Computed values

Ga5Ru6Sb (space group Immm) by DFT (r2SCAN) -> plasma frequency 5.97 eV, rms Fermi velocity 5.10 ×10⁵ m/s, resistivity times mean free path 8.79 ×10⁻¹⁶ Ω m², lowest plasma frequency 5.68 eV, highest plasma frequency 6.21 eV, resistivity times mean free path along best axis 8.44 ×10⁻¹⁶ Ω m²
PaPd6In (space group P4/mmm) by DFT (r2SCAN) -> plasma frequency 2.14 eV, rms Fermi velocity 4.57 ×10⁵ m/s, resistivity times mean free path 51.2 ×10⁻¹⁶ Ω m², lowest plasma frequency 1.48 eV, highest plasma frequency 2.40 eV, resistivity times mean free path along best axis 41.3 ×10⁻¹⁶ Ω m²
Ga2GePd5 (space group Pbam) by DFT (r2SCAN) -> plasma frequency 4.29 eV, rms Fermi velocity 5.27 ×10⁵ m/s, resistivity times mean free path 15.0 ×10⁻¹⁶ Ω m², lowest plasma frequency 3.69 eV, highest plasma frequency 4.85 eV, resistivity times mean free path along best axis 12.0 ×10⁻¹⁶ Ω m²
PdZn2Zr (space group P21/m) by DFT (r2SCAN) -> plasma frequency 3.81 eV, rms Fermi velocity 3.58 ×10⁵ m/s, resistivity times mean free path 13.5 ×10⁻¹⁶ Ω m², lowest plasma frequency 3.63 eV, highest plasma frequency 3.92 eV, resistivity times mean free path along best axis 12.7 ×10⁻¹⁶ Ω m²
Al5La6Zn (space group Cmmm) by DFT (r2SCAN) -> plasma frequency 2.82 eV, rms Fermi velocity 3.98 ×10⁵ m/s, resistivity times mean free path 28.0 ×10⁻¹⁶ Ω m², lowest plasma frequency 2.63 eV, highest plasma frequency 2.99 eV, resistivity times mean free path along best axis 27.2 ×10⁻¹⁶ Ω m²
Zr3RhAu2Zn3 (space group P-62m) by DFT (r2SCAN) -> plasma frequency 3.05 eV, rms Fermi velocity 3.35 ×10⁵ m/s, resistivity times mean free path 20.5 ×10⁻¹⁶ Ω m², lowest plasma frequency 2.21 eV, highest plasma frequency 4.26 eV, resistivity times mean free path along best axis 10.3 ×10⁻¹⁶ Ω m²
CdMgTlZr (space group Pmmm) by DFT (r2SCAN) -> plasma frequency 4.13 eV, rms Fermi velocity 6.07 ×10⁵ m/s, resistivity times mean free path 19.1 ×10⁻¹⁶ Ω m², lowest plasma frequency 4.09 eV, highest plasma frequency 4.16 eV, resistivity times mean free path along best axis 17.8 ×10⁻¹⁶ Ω m²
CaGaSr (space group Pnma) by DFT (r2SCAN) -> plasma frequency 1.90 eV, rms Fermi velocity 2.69 ×10⁵ m/s, resistivity times mean free path 41.6 ×10⁻¹⁶ Ω m², lowest plasma frequency 1.32 eV, highest plasma frequency 2.57 eV, resistivity times mean free path along best axis 26.5 ×10⁻¹⁶ Ω m²
Ga2Ru3Zr (space group P4/mmm) by DFT (r2SCAN) -> plasma frequency 5.46 eV, rms Fermi velocity 5.52 ×10⁵ m/s, resistivity times mean free path 10.2 ×10⁻¹⁶ Ω m², lowest plasma frequency 5.10 eV, highest plasma frequency 5.63 eV, resistivity times mean free path along best axis 10.2 ×10⁻¹⁶ Ω m²
Ni2PtS4 (space group Imma) by DFT (r2SCAN) -> plasma frequency 2.28 eV, rms Fermi velocity 3.13 ×10⁵ m/s, resistivity times mean free path 32.0 ×10⁻¹⁶ Ω m², lowest plasma frequency 2.11 eV, highest plasma frequency 2.52 eV, resistivity times mean free path along best axis 26.8 ×10⁻¹⁶ Ω m²
Au5Ca4Sr (space group P4/mmm) by DFT (r2SCAN) -> plasma frequency 5.93 eV, rms Fermi velocity 7.08 ×10⁵ m/s, resistivity times mean free path 11.1 ×10⁻¹⁶ Ω m², lowest plasma frequency 5.81 eV, highest plasma frequency 5.99 eV, resistivity times mean free path along best axis 10.7 ×10⁻¹⁶ Ω m²
AuGeNd (space group P63mc) by DFT (r2SCAN) -> plasma frequency 2.07 eV, rms Fermi velocity 3.67 ×10⁵ m/s, resistivity times mean free path 54.5 ×10⁻¹⁶ Ω m², lowest plasma frequency 1.46 eV, highest plasma frequency 2.32 eV, resistivity times mean free path along best axis 45.0 ×10⁻¹⁶ Ω m²
CoLaSc2 (space group P4/mmm) by DFT (r2SCAN) -> plasma frequency 4.25 eV, rms Fermi velocity 4.34 ×10⁵ m/s, resistivity times mean free path 12.5 ×10⁻¹⁶ Ω m², lowest plasma frequency 2.37 eV, highest plasma frequency 4.93 eV, resistivity times mean free path along best axis 9.56 ×10⁻¹⁶ Ω m²
Mn6P4Zn (space group P-6m2) by DFT (r2SCAN) -> plasma frequency 1.44 eV, rms Fermi velocity 1.47 ×10⁵ m/s, resistivity times mean free path 37.6 ×10⁻¹⁶ Ω m², lowest plasma frequency 1.19 eV, highest plasma frequency 1.85 eV, resistivity times mean free path along best axis 24.0 ×10⁻¹⁶ Ω m²
La3SnTe2 (space group C2/c) by r²SCAN+rVV10 -> plasma frequency 3.08 eV, rms Fermi velocity 5.82 ×10⁵ m/s, resistivity times mean free path 30.7 ×10⁻¹⁶ Ω m², lowest plasma frequency 2.92 eV, highest plasma frequency 3.20 eV, resistivity times mean free path along best axis 28.6 ×10⁻¹⁶ Ω m²
Au2IrLa5 (space group Pbam) by DFT (r2SCAN) -> plasma frequency 2.24 eV, rms Fermi velocity 2.44 ×10⁵ m/s, resistivity times mean free path 25.8 ×10⁻¹⁶ Ω m², lowest plasma frequency 1.99 eV, highest plasma frequency 2.55 eV, resistivity times mean free path along best axis 19.8 ×10⁻¹⁶ Ω m²
AlC2Hf4Zn (space group P-6m2) by DFT (r2SCAN) -> plasma frequency 4.19 eV, rms Fermi velocity 5.33 ×10⁵ m/s, resistivity times mean free path 15.9 ×10⁻¹⁶ Ω m², lowest plasma frequency 1.87 eV, highest plasma frequency 4.96 eV, resistivity times mean free path along best axis 11.6 ×10⁻¹⁶ Ω m²
Al4CoGe2La2 (space group I4/mmm) by DFT (r2SCAN) -> plasma frequency 2.87 eV, rms Fermi velocity 4.72 ×10⁵ m/s, resistivity times mean free path 32.9 ×10⁻¹⁶ Ω m², lowest plasma frequency 1.24 eV, highest plasma frequency 3.40 eV, resistivity times mean free path along best axis 23.7 ×10⁻¹⁶ Ω m²
Pd3Pt4V (space group I4/mmm) by DFT (r2SCAN) -> plasma frequency 3.58 eV, rms Fermi velocity 2.38 ×10⁵ m/s, resistivity times mean free path 10.8 ×10⁻¹⁶ Ω m², lowest plasma frequency 2.60 eV, highest plasma frequency 3.99 eV, resistivity times mean free path along best axis 9.21 ×10⁻¹⁶ Ω m²
Cu3Sc2Y3 (space group Immm) by DFT (r2SCAN) -> plasma frequency 3.39 eV, rms Fermi velocity 3.35 ×10⁵ m/s, resistivity times mean free path 15.4 ×10⁻¹⁶ Ω m², lowest plasma frequency 2.64 eV, highest plasma frequency 3.89 eV, resistivity times mean free path along best axis 13.1 ×10⁻¹⁶ Ω m²
BaGa2Zn2 (space group P4/nmm) by DFT (r2SCAN) -> plasma frequency 5.33 eV, rms Fermi velocity 7.66 ×10⁵ m/s, resistivity times mean free path 13.7 ×10⁻¹⁶ Ω m², lowest plasma frequency 4.58 eV, highest plasma frequency 5.67 eV, resistivity times mean free path along best axis 11.9 ×10⁻¹⁶ Ω m²
Fe4RuTa (space group F-43m) by DFT (r2SCAN) -> plasma frequency 3.43 eV, rms Fermi velocity 2.77 ×10⁵ m/s, resistivity times mean free path 12.8 ×10⁻¹⁶ Ω m², spin polarisation of current 16 %
BiPd4Sn3Sr2 (space group P-4m2) by DFT (r2SCAN) -> plasma frequency 4.53 eV, rms Fermi velocity 6.36 ×10⁵ m/s, resistivity times mean free path 16.0 ×10⁻¹⁶ Ω m², lowest plasma frequency 2.79 eV, highest plasma frequency 5.18 eV, resistivity times mean free path along best axis 12.1 ×10⁻¹⁶ Ω m²
Ge2LuNi2 (space group I4/mmm) by DFT (r2SCAN) -> plasma frequency 5.06 eV, rms Fermi velocity 5.05 ×10⁵ m/s, resistivity times mean free path 10.7 ×10⁻¹⁶ Ω m², lowest plasma frequency 4.53 eV, highest plasma frequency 5.99 eV, resistivity times mean free path along best axis 8.56 ×10⁻¹⁶ Ω m²
HfInMgRh (space group P4mm) by DFT (r2SCAN) -> plasma frequency 3.27 eV, rms Fermi velocity 4.90 ×10⁵ m/s, resistivity times mean free path 24.7 ×10⁻¹⁶ Ω m², lowest plasma frequency 3.19 eV, highest plasma frequency 3.30 eV, resistivity times mean free path along best axis 23.5 ×10⁻¹⁶ Ω m²
BaYMn2O5 (space group P4/mmm) by r²SCAN+U -> plasma frequency 2.67 eV, rms Fermi velocity 6.55 ×10⁵ m/s, resistivity times mean free path 45.2 ×10⁻¹⁶ Ω m², lowest plasma frequency 0.03 eV, highest plasma frequency 3.27 eV, resistivity times mean free path along best axis 30.1 ×10⁻¹⁶ Ω m²
V2PtN (space group P63/mmc) by DFT (r2SCAN) -> plasma frequency 4.79 eV, rms Fermi velocity 3.99 ×10⁵ m/s, resistivity times mean free path 8.98 ×10⁻¹⁶ Ω m², lowest plasma frequency 4.11 eV, highest plasma frequency 5.10 eV, resistivity times mean free path along best axis 7.98 ×10⁻¹⁶ Ω m²